ZrCoNi6 (P4/mmm, no. 123)
functional: EAM (force field)
unit cell volume: 94.33 Å³
number of atoms in the cell: 8
volume per atom: 11.79 Å³

VMnFeSn (F-43m)
functional: r2SCAN
remark: doubtful: a missing or small moment may come from starting with too little spin, or none
unit cell volume: 208.5 Å³
number of formula units Z: 4